Computed values

[PBEsol] LaNiO3 in C2/c, (010)-oriented surface, 8.2-Å-thick slab: net moment = 0.02 μB/atom